First-principles data

With HSE06+SOC, we obtain for CuPt-ordered In₂AsP a ratio of electrical conductivity to relaxation time at 600 K without doping of 0.0019 ×10¹⁸ per Ω m s and a ratio of electrical conductivity to relaxation time at 900 K without doping of 0.042 ×10¹⁸ per Ω m s.
With DFT-r2SCAN, we obtain for cubic SnCu₃S₄ (P4̄3m) a reflectance at 450 nm of 21 %, a reflectance at 550 nm of 20 %, a reflectance at 633 nm of 18 % and a reflectance at 650 nm of 18 %.
With DFT-r2SCAN, we obtain for monoclinic Si₁₃As₉ (P2/m) (temperature: 300) a Γ_4ph/Γ_total of heat-carrying phonons at room temperature (r2SCAN, BTE) of 8.2 % and a phonon MFP at 50% of cumulative κL at room temperature from the Boltzmann transport equation with r2SCAN of 228.7 nm.
Calculations on trigonal BiSrCsBr₆ (P312) with r²SCAN+rVV10 yield a 5p orbital population per Cs atom (occupied states) of 6.0, a VBM-referenced center of mass of the occupied Cs 5p partial DOS of -6.46 eV, a 6s orbital population per Bi atom (occupied states) of 2.0, a VBM-referenced center of mass of the occupied Bi 6s partial DOS of -9.07 eV, a 6p orbital population per Bi atom (occupied states) of 2.0 and a 4p orbital population per Br atom (occupied states) of 5.6.
Calculations on rhombohedral Ti₄C₃ (R3̄m) with DFT-r2SCAN yield a Ti-3d N(EF) per eV per Ti atom of 0.57 and a C-2p N(EF) per eV per C atom of 0.054.
With r²SCAN+rVV10, we obtain for BaPtAs2 (Cmcm) a ΔEf of -1.0 eV atom⁻¹.
With r²SCAN+rVV10, we obtain for orthorhombic GdAsTe (Pnma) an electric field gradient Vzz at Gd of -1.26 ×10²¹ V/m², a ηQ(Gd) of 0.31, a Gd quadrupolar coupling constant CQ (absolute value) of 38.6 MHz, a highest-frequency Gd NQR line of 19.6 MHz, an electric field gradient Vzz at As of -28.2 ×10²¹ V/m² and a ηQ(As) of 0.35.
With DFT-r2SCAN, we obtain for monoclinic Zn₃Pd₇ (C2/m) a volume per atom of 14 A^3/atom.
With DFT-r2SCAN, we obtain for orthorhombic VCaO₃ a D(E) averaged from about 0.4 eV below to about 0.4 eV above EF of 0.399 states/eV per atom, a Hill-averaged shear modulus GH of 112.5 GPa, an isotropic Young's modulus in the Voigt–Reuss–Hill (VRH) scheme of 285.4 GPa, a VRH Poisson's ratio of 0.269, an aggregate compressional wave velocity VP of 9.026 km s⁻¹ and a speed of sound (shear waves, polycrystal) of 5.074 km s⁻¹.
Calculations on hexagonal SnCuNd₃Se₇ (P6₃) with r²SCAN+rVV10 (remark: 4f levels left out) yield an energy above the convex hull of 0.0 meV/atom, a volumetric mass density of 6.40 g/cc and a ΔEf with SOC of -1.548 eV atom⁻¹. Measurements on it find a density of 6.4953 g/cm³ (hexagonal, calculated from lattice parameters).
Calculations on δ′-niobium nitride (+1% isotropic strain within the (112̄0) plane) with SCAN yield a D(E) averaged from about 0.2 eV below to about 0.2 eV above EF of 0.185 states/eV per atom, a mean carrier speed at the Fermi energy of 4.338 10⁵ m/s, a strain energy of 4.087 meV/atom and an average in-plane stress (σxx + σyy)/2 (tensile > 0) of 6.585 GPa.
Calculations on rhombohedral CoYSr₃O₆ (R3̄c) with r²SCAN+U yield a volume per atom of 14 A^3/atom.
Calculations on orthorhombic Al₃Cu₂Ca (Cmcm) with DFT-r2SCAN yield an ε″ (interband, 0.5 eV) of 39, an ε″ (interband, 0.75 eV) of 24, an ε″ (interband, 1 eV) of 24, an ε″ (interband, 1.25 eV) of 35, an ε″ (interband, 1.5 eV) of 34 and an ε″ (interband, 2 eV) of 31.
Calculations on tetragonal V₂BiGdO₈ (I4̄m2) with DFT-r2SCAN yield a volume per atom of 14 A^3/atom.
With DFT-HSE06, we obtain for PuSbO4(OH)2 (P-1) a calculated VBM–CBM gap of 2.5 eV.
With HSE06+SOC, we obtain for holes in orthorhombic VAg₅S₄F₂ (Amm2) a Seebeck coefficient at 600 K and a carrier concentration of 1e+18 cm⁻³ of 696 μV K⁻¹, a Seebeck coefficient at 600 K and a carrier concentration of 1e+19 cm⁻³ of 498 μV K⁻¹, a Seebeck coefficient at 600 K and a carrier concentration of 1e+20 cm⁻³ of 301 μV K⁻¹ and a Seebeck coefficient at 600 K and a carrier concentration of 1e+21 cm⁻³ of 121 μV K⁻¹.
Calculations on V10Si6C (P-31m) with DFT-r2SCAN yield a stiffness matrix element C11 of 424 GPa, a stiffness matrix element C12 of 130 GPa, a stiffness matrix element C13 of 106 GPa, a stiffness matrix element C33 of 401 GPa, a stiffness matrix element C44 of 143 GPa and a stiffness matrix element C15 of 12.2 GPa.
Calculations on monoclinic SnCdRbCs (P2₁/m) with DFT-r2SCAN yield an energy above the convex hull of 0.0 meV/atom, a cohesive energy of 1.73 eV atom⁻¹, a volumetric mass density of 4.21 g/cc and a ΔEf with SOC of -0.291 eV atom⁻¹.
Calculations on tetragonal NaCsSe (P4/nmm) with r²SCAN+rVV10 shifted to the HSE06 gap yield a long-wavelength limit of the optical refractive index n∞ of 1.98, a high-frequency dielectric constant of 3.94, an index of refraction at 589 nm of 2.08, an optical birefringence (λ → ∞) of 0.015, a refractive-index anisotropy at 589 nm of 0.015 and an Abbe number of 13.
With DFT-r2SCAN, we obtain for hexagonal Sn₃PdRh₅ (P6₃/mcm) a Rh-4d N(EF) per eV per Rh atom of 1.19, a Pd-4d N(EF) per eV per Pd atom of 0.49, a Sn-5s N(EF) per eV per Sn atom of 0.031 and a Sn-5p N(EF) per eV per Sn atom of 0.25.
Calculations on hexagonal SnY₄C₂S (P6̄m2) with DFT-r2SCAN yield a plasma frequency ωp of 3.26 eV, a √⟨v_F²⟩ of 7.03 ×10⁵ m/s, a ρ0λ product of 39.4 ×10⁻¹⁶ Ω m², a lowest free-carrier plasma energy of 0.19 eV, a ħω_p (max) of 3.99 eV and an electrical resistivity times electron mean free path (ρ·λ) for transport along the best axis of 26.4 ×10⁻¹⁶ Ω m².
With MACE-MPA-0 (machine-learned potential), we obtain for monoclinic Al₆Cu₅Co (C2/m) (remark: doubtful: it relaxed to a cell whose proportions differ from the given one's by over 8%) a Debye temperature ΘD from the average sound velocity of 359.6 K.
With DFT-r2SCAN, we obtain for monoclinic Ga₃Y₂Ge₂ (C2/m) an ε″ (interband, 3 eV) of 18 and an ε″ (interband, 5 eV) of 7.9.
Calculations on triclinic C₂₈H₁₂F₄N₄O₂S₂ (P1̄) (under 4 GPa pressure) with HSEsol yield a calculated VBM–CBM gap of 0.8 eV.
Calculations on tetragonal Fe₂B(001) on a cubic C(100) substrate with r²SCAN+rVV10 (remark: this method failed a lab check: work of separation) yield an ideal work of separation (W_sep) of 4.05 J/m^2.
Calculations on a substitutional Mg impurity at the In site (Mg_In) in tetragonal InCuSiS₄ (I4̄) (Δμ at the growth limit of lowest defect ΔHf) with r²SCAN with HSE06 band edges (remark: further charges may be stable) yield a formation energy at the VBM for charge state 0 of 1.08 eV and a formation energy at the VBM for charge state -1 of 1.61 eV.
With DFT-r2SCAN, we obtain for monoclinic AgLi₃Sr₃BaAs₄ (Cm) a ΔEf of -1.1 eV atom⁻¹.
Calculations on TlSr3NiO6 (C2/c) with r²SCAN+U yield a nearest-neighbour Ni–O distance of 1.92 Å, a nearest-neighbour Tl–O distance of 2.21 Å and a nearest-neighbour Sr–O distance of 2.52 Å.
Calculations on C on O's site in amorphous Al3O3N (mean over sites) with DFT-HSE06 (remark: this method failed its lab check in oxides; a learned potential made the glass) yield a (+1/+2) charge transition level above the VBM of 1.87 eV, a (+1/+2) charge transition level below the CBM of 2.70 eV, a (0/+1) charge transition level above the VBM of 2.13 eV, a (0/+1) charge transition level below the CBM of 2.44 eV, a (-1/0) charge transition level above the VBM of 2.64 eV and a (-1/0) charge transition level below the CBM of 1.93 eV.
With DFT-HSE06, we obtain for monoclinic PaSr₂K₃Te₆ (C2/m) a calculated VBM–CBM gap of 2.4 eV.
Calculations on monoclinic PtAgCl₂F₄ (C2/m) with DFT-HSE06 yield a calculated VBM–CBM gap of 0.4 eV.
Calculations on Ni(001) on Li2O(111) (antifluorite structure) with r²SCAN+rVV10 with HSE06 band edges yield a ΦBn of 4.46 eV.